First-principles data

rhombohedral Ba2Nb3WO12 (R-3m) was studied in r²SCAN+U, where its average volume of barium atoms by Bader partitioning equals 29.7 Å³, its average volume of niobium atoms by Bader partitioning equals 8.8 Å³, its average volume of tungsten atoms by Bader partitioning equals 9.6 Å³ and its average volume of oxygen atoms by Bader partitioning equals 15.2 Å³. orthorhombic cesium lead bromide (Pnma) was studied in r²SCAN+rVV10, where its average volume of cesium atoms by Bader partitioning equals 37.7 Å³, its average volume of lead atoms by Bader partitioning equals 25.6 Å³ and its average volume of bromine atoms by Bader partitioning equals 40.3 Å³. tetragonal LaNb4O6 (P4/mmm) was studied in r2SCAN, where its average volume of lanthanum atoms by Bader partitioning equals 19.3 Å³, its average volume of niobium atoms by Bader partitioning equals 12.5 Å³ and its average volume of oxygen atoms by Bader partitioning equals 11.8 Å³. rhombohedral K4La3CeTe8 (R-3m) was studied in r²SCAN+rVV10, where its average volume of potassium atoms by Bader partitioning equals 22.6 Å³, its average volume of lanthanum atoms by Bader partitioning equals 23.8 Å³, its average volume of cerium atoms by Bader partitioning equals 23.2 Å³ and its average volume of tellurium atoms by Bader partitioning equals 53.3 Å³. monoclinic CsYbP2O7 (P21/c) was studied in r2SCAN, where its average volume of cesium atoms by Bader partitioning equals 36.6 Å³, its average volume of ytterbium atoms by Bader partitioning equals 12.3 Å³, its average volume of phosphorus atoms by Bader partitioning equals 2.8 Å³ and its average volume of oxygen atoms by Bader partitioning equals 17.2 Å³. Within r2SCAN, Zr3CuAl3Ge2 (P-62m) is found to have an average volume of zirconium atoms by Bader partitioning of 15.4 Å³, an average volume of copper atoms by Bader partitioning of 22.1 Å³, an average volume of aluminum atoms by Bader partitioning of 11.0 Å³ and an average volume of germanium atoms by Bader partitioning of 26.0 Å³. triclinic RhGa12Al6 (P-1) was studied in r2SCAN, where its average volume of rhodium atoms by Bader partitioning equals 31.4 Å³, its average volume of gallium atoms by Bader partitioning equals 19.6 Å³ and its average volume of aluminum atoms by Bader partitioning equals 11.6 Å³. monoclinic Y3SnTe2 (C2/c) was studied in r²SCAN+rVV10, where its average volume of yttrium atoms by Bader partitioning equals 17.2 Å³, its average volume of tin atoms by Bader partitioning equals 42.5 Å³ and its average volume of tellurium atoms by Bader partitioning equals 41.2 Å³. RbTl(SO4)2 (R32) was studied in r2SCAN, where its average volume of rubidium atoms by Bader partitioning equals 26.3 Å³, its average volume of thallium atoms by Bader partitioning equals 15.7 Å³, its average volume of sulfur atoms by Bader partitioning equals 3.6 Å³ and its average volume of oxygen atoms by Bader partitioning equals 15.9 Å³. beta-calcium chromite was studied in r²SCAN+U, where its average volume of calcium atoms by Bader partitioning equals 10.5 Å³, its average volume of chromium atoms by Bader partitioning equals 7.8 Å³ and its average volume of oxygen atoms by Bader partitioning equals 11.4 Å³. Within r²SCAN+rVV10, monoclinic C10H12I8N2Te (C2/c) is found to have an average volume of carbon atoms by Bader partitioning of 11.7 Å³, an average volume of hydrogen atoms by Bader partitioning of 6.1 Å³, an average volume of nitrogen atoms by Bader partitioning of 13.8 Å³, an average volume of tellurium atoms by Bader partitioning of 23.3 Å³ and an average volume of iodine atoms by Bader partitioning of 48.0 Å³. Within r2SCAN, Pt8In2Bi (P4/mmm) is found to have an average volume of platinum atoms by Bader partitioning of 18.3 Å³, an average volume of indium atoms by Bader partitioning of 12.7 Å³ and an average volume of bismuth atoms by Bader partitioning of 20.1 Å³.